{"formula": "AgMnTeO6", "sg": "C2", "xc": "PBE", "magnetic moment per formula unit [μB]": 2.10}
{"formula": "K6W2O9", "sg": "#225", "xc": "r2SCAN", "total spin moment per formula unit [μB]": 0.00}
{"formula": "ScMoCN", "sg": "P63mc", "xc": "r2SCAN", "total magnetic moment [μB per formula unit]": 0.00}
{"formula": "Hf3N3SeCl", "sg": "#166", "xc": "r2SCAN+rVV10", "total spin moment per formula unit [μB]": 0.00}
{"formula": "Fe2Co2Ni3Au5", "sg": "Cm", "xc": "HSE06", "remark": "another spin order may be lower", "net magnetic moment [μB/formula unit]": 13.51}
{"formula": "Ta8Cu7Hg2", "sg": "#139", "xc": "r2SCAN", "magnetic moment [μB/formula unit]": 0.00}
{"formula": "B2 CoGa", "xc": "r2SCAN", "net magnetic moment [μB per formula unit]": 0.00}
{"formula": "Rb2HgSnSe4", "sg": "#121", "xc": "r2SCAN+rVV10", "total magnetic moment [μB per formula unit]": 0.00}
{"formula": "Cs2NiMnS4", "sg": "#70", "xc": "r2SCAN+rVV10", "magnetic moment [μB/formula unit]": 0.00}
{"formula": "BaCaCu2O4", "sg": "#123", "xc": "r2SCAN+U", "magnetic moment per formula unit [μB]": 0.00}
{"formula": "NiPd2Zn", "sg": "#139", "xc": "r2SCAN", "total magnetic moment [μB/formula unit]": 1.07}
{"formula": "Zr2VC2N", "sg": "I4/mmm", "xc": "HSE06", "remark": "another spin order may be lower", "magnetic moment [μB/formula unit]": 1.19}
{"formula": "Ge5Te3", "sg": "#160", "xc": "r2SCAN+rVV10", "magnetic moment per formula unit [μB]": 0.00}
{"formula": "FeWO3N", "sg": "P-1", "xc": "r2SCAN+U", "magnetic moment [μB per formula unit]": 0.00}
{"formula": "Bi2O3", "sg": "#164", "xc": "r2SCAN+rVV10", "net magnetic moment [μB per formula unit]": 0.00}
{"formula": "AuSbI3Br", "sg": "P21", "xc": "r2SCAN", "net magnetic moment [μB per formula unit]": 0.00}
{"formula": "In31WTe16S32", "sg": "#8", "xc": "r2SCAN+rVV10", "remark": "the magnetic order is undecided", "net magnetic moment [μB per formula unit]": 3.00}
{"formula": "CaVSi4O11", "sg": "#33", "xc": "r2SCAN+U", "remark": "the magnetic order is undecided", "magnetic moment [μB/formula unit]": 0.00}
{"formula": "Ti3MnO8", "sg": "#8", "xc": "HSE06", "remark": "another spin order may be lower", "net moment per formula unit [μB]": 3.0}
{"formula": "MoRhP", "sg": "#62", "xc": "r2SCAN", "net magnetic moment [μB per formula unit]": 0.00}
{"formula": "Bi3RuSc2O9", "sg": "#164", "xc": "PBEsol", "remark": "another spin order may be lower", "total magnetic moment [μB per formula unit]": 1.19}
{"formula": "Fe3Co3Ni2", "sg": "#47", "xc": "vdW-DF-cx", "magnetic moment per formula unit [μB]": 13.53}
{"formula": "C12H8Br2N4Ni", "sg": "#58", "xc": "r2SCAN+rVV10", "magnetic moment [μB/formula unit]": 2.00}
{"formula": "Bi2MoO6", "sg": "Pca21", "xc": "r2SCANh", "total magnetic moment [μB per formula unit]": 0.00}